1. NbW4Mo2 (Cm): SevenNet-0 (machine-learned potential) lowest zone-center optical phonon frequency (negative if imaginary) 47.67 cm-1
2. Au(001)/ZnO(112̄0) stack: r2SCAN+rVV10 interlayer distance at the interface 2.04 Å
3. Y₂TeO₆ (P2₁/c, monoclinic), at 600 K: DFT-r2SCAN lattice component of thermal conductivity (κ_l) 2.3 W/m·K, lattice contribution to thermal conductivity in the isotopically pure limit 2.3 W/m·K, lattice thermal conductivity at a grain size of 100 nm 1.9 W/m·K, lattice thermal diffusivity 0.85 mm²/s, ρc_v 2.74 MJ/(m³ K), heat-capacity-weighted relative anharmonic linewidth (% of phonon frequency) 4.6
4. PbAs₂Se₄ (R3̄m, rhombohedral): DFT-HSE06 theoretical minimum vertical gap between the valence and conduction bands 0.85 eV, theoretical band gap with SOC 0.73 eV, theoretical direct gap E_g,dir with spin-orbit coupling included 0.73 eV
5. CaAu₂O₄ (I4₁/a, tetragonal), yttrium-on-calcium substitution, in equilibrium with the phases into which the crystal would decompose: r2SCAN with HSE06 band edges (remark: further charges may be stable) formation energy in the +1 charge state with the Fermi level at the valence band maximum -1.43 eV
6. BiTiRuO6 (P312): DFT-r2SCAN Curie–Weiss temperature -193 K
7. Cd₂BeO₃ (Cmc2₁, orthorhombic): r2SCANh E_f -1.7 eV per atom
8. CsSb(AsO₄)₂ (P3̄, trigonal): DFT-r2SCAN theoretical E_gap 3.3 eV
9. platinum pyrophosphate (P2₁/c, monoclinic), electrons in the conduction band: HSE06+SOC thermoelectric power at 600 K and a carrier density of 1e+18 cm⁻³ -645 μV/K, thermoelectric power at 600 K and a carrier density of 1e+19 cm⁻³ -447 μV/K, thermoelectric power at 600 K and a carrier density of 1e+20 cm⁻³ -254 μV/K, thermoelectric power at 600 K and a carrier density of 1e+21 cm⁻³ -113 μV/K
10. bismuth disulfide(110) slab (C2/m, monoclinic), outermost layer Bi, subsurface S, from the bulk band edges: DFT-HSE06 VBM depth below vacuum 5.4 eV
11. Ti₂IrGa₃ (R3̄m, rhombohedral): PET-OMat-S (machine-learned potential) elastic stiffness coefficient c44 93.33 GPa, ν_VRH 0.272, polycrystalline longitudinal elastic wave velocity v_l 5.358 km s⁻¹, S-wave velocity of the polycrystalline material 3.000 km s⁻¹, θ_D from elastic constants 398.2 K
12. HfTi₄Mn₅ (P4/mmm, tetragonal): DFT-r2SCAN magnetization M 0.7 Bohr magnetons per atom
13. RbZn(HSeO₃)₂Br (P2/c, monoclinic): DFT-HSE06 optical permittivity ε_opt 2.81, refractive index (RI) 1.68, birefringence Δn 0.072, sub-gap reflectivity R 0.064, electronic contribution to the polarizability 19.1 Å³ per formula unit
14. Cu7Si (Fm-3m), As substituting for Si, 1 in 4: DFT-r2SCAN lattice parameter along the a axis 7.194 Å, average of the 12 shortest interatomic distances from the doping site 2.590 Å, volume change per atom 1.157 %
15. C15 CaPd₂(110) slab, outermost layer a half layer of Pd, subsurface CaPd: DFT-r2SCAN surface energy per unit area 1.3 J/m2
16. Y₂Ti₂O₇(100) (Fd3̄m)/HfO₂(100) (Pca2₁) junction: r2SCAN+rVV10 with HSE06 band edges ΔE_v (Y₂Ti₂O₇ relative to HfO₂) -0.91 eV, ΔE_c (Y₂Ti₂O₇ relative to HfO₂) -2.45 eV
17. Nb₂Ni₉Zn (P4/mmm, tetragonal): DFT-r2SCAN niobium 4d density of states at the Fermi energy per eV per niobium atom 0.34, nickel 3d density of states at the Fermi energy per eV per nickel atom 0.10, zinc 3d density of states at the Fermi energy per eV per zinc atom 0.001
18. Cu₂HgIn₂S₅(010) slab (Cm, monoclinic), 7.9 Å film: DFT-PBEsol surface electron affinity 4.5 eV
19. Na(110) (Im3̄m)/VH₂(110) (Fm3̄m) interface, fit 4: r2SCAN+rVV10 work of interfacial separation 1.04 J/m2, closest atomic contact across the interface 2.25 Å, work function difference (Na minus VH₂) -1.02 eV
20. C₁₅H₁₄Cl₂ (P1̄, triclinic): r2SCAN+rVV10 electron effective mass along [101̄] 1.2 m_0, effective electron mass along a direction 5° from [010] 7.7 m_0
21. TaWS₂Se₂ (P3m1, trigonal), neutral sulfur-on-tungsten antisite defect, 24-atom cell, from the pure elements: rev-vdW-DF2 defect formation enthalpy ΔH_f 5.2 eV
22. Sc₃NiRh₂Ga₃ (P6̄2m, hexagonal): DFT-r2SCAN modulus of elasticity in shear 31.7 GPa, Young's modulus 87.8 GPa, Poisson ratio 0.39, calculated density 6.94 g/cm³, bulk modulus under hydrostatic loading 128 GPa, A_U 2.3
23. sulvanite-type copper niobium sulfide: ensemble Monte Carlo (on r2SCAN's valleys corrected by HSE06) electron velocity roll-off from the peak field E_p to 2E_p 6 %, peak electron drift velocity 0.39 10⁷ cm/s, applied field needed to bring electrons to 90% of their highest drift velocity 91 kV/cm, μ_e along the field (Monte Carlo) 100 cm² V⁻¹ s⁻¹, average energy per electron in an electric field of 100 kV/cm 0.080 eV, average electron velocity over the first 50 nm at 100 kV/cm 0.36 10⁷ cm/s
24. scheelite-type strontium tungstate: DFT-r2SCAN modulus of elasticity in shear 35 GPa, Young's modulus 92 GPa
25. Li₆TeS₂ (I4/mmm, tetragonal): r2SCAN shifted to the HSE06 gap refractive index in the long-wavelength limit 2.04, optical permittivity ε_opt 4.16, n at 589 nm 2.11, static electronic birefringence 0.023, Δn at 589 nm 0.028, Abbe coefficient 21
26. anti-ReO3 copper nitride, silicon-on-nitrogen substitution: DFT-HSE06 transition level ε(+1/0) measured from the VBM 0.85 eV, transition level ε(+1/0) measured down from the CBM 0.02 eV
27. NiFeCo₆ (Cmmm, orthorhombic): PET-OMat-S (machine-learned potential) shear modulus (VRH average) 86.63 GPa, VRH-averaged elastic modulus E 223.0 GPa, ν_VRH 0.287, polycrystalline longitudinal elastic wave velocity v_l 5.720 km s⁻¹, S-wave velocity of the polycrystalline material 3.125 km s⁻¹, θ_D from elastic constants 467.2 K
28. Mn2CoSi (F-43m), on the lattice of Mn2RuSi: DFT-HSE06 (remark: without LO-TO splitting) highest Γ-point phonon frequency 277 cm-1
29. Na2CN2 (C2/m): sX-LDA atomic volume 12 Å³ per atom
30. CaCuAsO₄ (Imma, orthorhombic), electrons in the conduction band: HSE06+SOC thermoelectric power at 900 K and a carrier density of 1e+18 cm⁻³ -589 μV/K, thermoelectric power at 900 K and a carrier density of 1e+19 cm⁻³ -392 μV/K, thermoelectric power at 900 K and a carrier density of 1e+20 cm⁻³ -202 μV/K, thermoelectric power at 900 K and a carrier density of 1e+21 cm⁻³ -67 μV/K
31. Ag2Cu3Cl8 (P-1): r2SCAN shifted to the HSE06 gap refractive index in the long-wavelength limit 2.09, optical permittivity ε_opt 4.35, n at 589 nm 2.29, static electronic birefringence 0.440, Δn at 589 nm 0.872, photon energy hν at the 1 per micron onset of direct absorption 1.94 eV
32. NbO-type tungsten mononitride: AM05 density of states within about 0.2 eV of the Fermi energy 0.293 states/eV per atom